Simulation summary

Calculations on Ag2SnSe2Te (Cmc21) (at 0.5 GPa) with GGA-PBEsol yield a calculated band gap of 0.00 eV.

With HSE, we obtain for LuScO3 (P63cm) a calculated band gap of 4.71 eV.

With SOGGA11-X, we obtain for CS₂ (Pa-3) (-0.8% (001) biaxial strain) a calculated band gap of 6.06 eV.

Calculations on Sr₄MoO₆ (C2/c) with r²SCAN+U yield a calculated band gap of 1.51 eV.